First-principles data

Zr2Si2AsSe (P4/nmm) by DFT (r2SCAN) => net magnetic moment 0.00 μB per formula unit
Mn3Re2O12 (R-3) by DFT (r2SCAN) => net magnetic moment 0.00 μB per formula unit
HgIF (P-6m2) by hybrid DFT (HSE06) => net magnetic moment 0.00 μB per formula unit
Ti2CuGe4 (Cmcm) by DFT (r2SCAN) => net magnetic moment 0.00 μB per formula unit
Na3MoH8 (I-42m) by DFT (r2SCAN) => net magnetic moment 0.00 μB per formula unit
Ca3CrS4 (Cmce) by r2SCAN+rVV10 => net magnetic moment 4.0 μB per formula unit
Ba3SrSb2O9 (P-1) by DFT (r2SCAN) => net magnetic moment 0.00 μB per formula unit
Zr3Nb2Ge3B (P63/mcm) by DFT (r2SCAN) => net magnetic moment 0.00 μB per formula unit
SnTe2 (P-3m1) by rev-vdW-DF2 => net magnetic moment 0.00 μB per formula unit
LaGaSe2 (Pm) by DFT (r2SCAN) => net magnetic moment 0.00 μB per formula unit
Na2CuOsO6 (I4/m) by r2SCAN+U => net magnetic moment 0.00 μB per formula unit
Cu3MgGe4O12 (Pmma) by r2SCAN+U => net magnetic moment 0.00 μB per formula unit